First-principles data

We ran HSE06+SOC on mobile holes (h⁺) in P4Sr3Zn2 in C2/m, #12 and found that its maximum S²σ/τ at 300 K is 5.3 ×10¹⁰ W/(m K² s), its maximum S²σ/τ at 600 K is 12 ×10¹⁰ W/(m K² s) and its maximum S²σ/τ at 900 K is 18 ×10¹⁰ W/(m K² s).